Computed values

Formula, Symmetry, Method, Bulk modulus K [GPa], experiment
TaNb2Te6, "Cm, monoclinic", r2SCAN+rVV10, 41, -
LaHfPt2Al, "I-4m2, tetragonal", r2SCAN meta-GGA, 126, -
Ca2RuO4, "P21/c, monoclinic", r2SCAN meta-GGA, 139, -
AsSeCl, "P21/c, monoclinic", r2SCAN+rVV10, 11, -
Ca2LaZn2Ge2, "R-3m, rhombohedral", r2SCAN+rVV10, 46, -
cubic ZrN, -, PBE0, 276, bulk modulus = 248 GPa
KHBr2, "I4/mcm, tetragonal", DFT (PBEsol), 13, -
La3AlTiSe7, "P63, hexagonal", r2SCAN+rVV10, 52, -
C4H8Cl2NpO3, "C2/c, monoclinic", r2SCAN+rVV10, 16, -
Tl2MnSnS4, "I-42m, tetragonal", DFT (PBEsol), 33, -
DyNiGe2, Immm, r2SCAN meta-GGA, 115, -
BaRuZnGa2, "P4/mmm, tetragonal", r2SCAN meta-GGA, 78, -